compound & space group & system & method & plasma energy of the free electrons [eV] \\
\hline
AlPtSc & Pnma, No. 62 & wavelength: 633, thickness: 10 & PBE, from the optical spectrum & 3.59 \\
BiLiSb & F$\bar{4}$3m, No. 216 & wavelength: 250, thickness: 10 & r2SCAN, from the optical spectrum & 10.38 \\
barium diazide & P6$_{3}$/m, No. 176 & wavelength: 800, thickness: 10 & PBEsol, from the optical spectrum & 1.26 \\
CaHgTl & P-6m2 & wavelength: 633, thickness: 10 & PBEsol, from the optical spectrum & 5.60 \\
LuS$_{3}$ & Cmcm, No. 63 & - & r2SCAN+rVV10, from the optical spectrum & 7.02 \\
BiSnTe & P4/nmm, No. 129 & - & r2SCAN+rVV10, from the optical spectrum & 6.40 \\
B2 RhY & Pm$\bar{3}$m, No. 221 & wavelength: 1550, thickness: 10 & r2SCAN, from the optical spectrum & 4.71 \\
HgLi$_{2}$Na$_{5}$ & P4/mmm, No. 123 & - & r2SCAN, from the optical spectrum & 5.62 \\
L12 yttrium trialuminide & Pm$\bar{3}$m, No. 221 & wavelength: 555, thickness: 10 & r2SCAN, from the optical spectrum & 5.93 \\
LiNi$_{2}$Zr & Fm$\bar{3}$m, No. 225 & - & r2SCAN, from the optical spectrum & 5.74 \\
In$_{4}$Sr & I4/m, No. 87 & wavelength: 633, thickness: 10 & PBEsol, from the optical spectrum & 5.86 \\
Cl$_{2}$PbTe$_{2}$Tl & P2$_{1}$/m, No. 11 & - & r2SCAN+rVV10, from the optical spectrum & 5.35 \\
Ru$_{2}$TcY$_{3}$ & P$\bar{3}$m1, No. 164 & - & r2SCAN, from the optical spectrum & 6.00 \\
ordered ScHf$_{1.5}$Ti$_{3.5}$N$_{6}$ & Cmmm, No. 65 & - & r2SCAN, from the optical spectrum & 5.72 \\
Au$_{2}$CuMg & Fm$\bar{3}$m, No. 225 & - & r2SCAN, from the optical spectrum & 8.72 \\
PPtSr & P6$_{3}$/mmc, No. 194 & - & r2SCAN+rVV10, from the optical spectrum & 5.08 \\
PtSn4-type IrSn$_{4}$ & - & - & r2SCAN, from the optical spectrum & 4.39 \\
CaNaP$_{2}$Pt$_{2}$ & P$\bar{6}$m2, No. 187 & - & r2SCAN+rVV10, from the optical spectrum & 6.01 \\
YIrP & P-6m2 & - & r2SCAN, from the optical spectrum & 5.16 \\
BaRhSi$_{3}$ & I4mm, No. 107 & - & r2SCAN, from the optical spectrum & 4.09 \\
copper dialuminide & Pnma, No. 62 & wavelength: 633, thickness: 10 & r2SCAN, from the optical spectrum & 8.09 \\
BiF$_{6}$Zn & R$\bar{3}$, No. 148 & - & r2SCAN+rVV10, from the optical spectrum & 1.94 \\
Ca2Pd4P3 & I-4m2 & - & r2SCAN, from the optical spectrum & 3.34 \\
SrPd2In2 & I4/mmm & wavelength: 633, thickness: 10 & PBEsol, from the optical spectrum & 5.07 \\